With DFT-HSE06, we obtain for rhombohedral CsSbTe2 (R3m, rhombohedral) a unit cell volume (hexagonal axes, Z = 3) of 472.6 Å³.

Calculations on orthorhombic LiMgO4V (Cmcm, orthorhombic) with DFT-r2SCAN yield a unit cell volume (Z = 4) of 299.6 Å³ and a volume per atom of 10.70 Å³.

Calculations on orthorhombic Mo2NbRh2W (Imm2, orthorhombic) with DFT-PBEsol yield a unit cell volume (12 atoms) of 185.7 Å³.

With r2SCAN+rVV10, we obtain for monoclinic GeKS3Tl (C2/m, monoclinic) a unit cell volume of 650.2 Å³ and a number of atoms in the cell of 24.

With DFT (LDA), we obtain for tetragonal As2Ga4PSb (P-42m, tetragonal) a unit cell volume of 183.1 Å³, a number of formula units Z of 1 and a volume per atom of 22.88 Å³.

Calculations on hexagonal Bi4LiY3Zn2 (P6_3/mmc, hexagonal) with DFT-r2SCAN yield a unit cell volume of 541.4 Å³ and a number of atoms in the cell of 20.

With vdW-DF2, we obtain for zinc-blende cadmium selenide (F-43m, cubic) a unit cell volume (8 atoms) of 257.6 Å³ and a volume per atom of 32.20 Å³.

Calculations on YNiCuSi2 (I-4m2) with DFT-PBEsol yield a unit cell volume (Z = 2) of 148.8 Å³.

Calculations on trigonal STe (P3_221, trigonal) with HSE06+D3 yield a unit cell volume (Z = 3) of 158.5 Å³.

With MACE-MPA-0+D3(BJ) (machine-learned potential), we obtain for LuInO3 (Cmc21) (remark: doubtful) a unit cell volume (20 atoms) of 265.9 Å³.

With DFT-r2SCAN, we obtain for Ra2AcBiO6 (P21) a unit cell volume (Z = 2) of 371.8 Å³.

With DFT (LDA), we obtain for tetragonal BiK2O6Ta (P4/mmm, tetragonal) a unit cell volume (Z = 1) of 134.7 Å³.

With DFT-PBEsol, we obtain for hexagonal In2MgN4Ti (P-6m2, hexagonal) a unit cell volume of 105.5 Å³, a number of atoms in the cell of 8 and a volume per atom of 13.19 Å³.

Calculations on Fe2MnCo5Al4 (I4/mmm) with r2SCAN+rVV10 yield a unit cell volume of 283.2 Å³, a number of atoms in the cell of 24 and a volume per atom of 11.80 Å³.

Calculations on triclinic scandium oxyorthosilicate (P-1, triclinic) with DFT-HSE06 yield a unit cell volume of 371.2 Å³ and a number of formula units Z of 4.

With SevenNet-0 (machine-learned potential), we obtain for monoclinic Bi2LuO8Y (C2, monoclinic) a unit cell volume of 322.9 Å³ and a number of formula units Z of 2.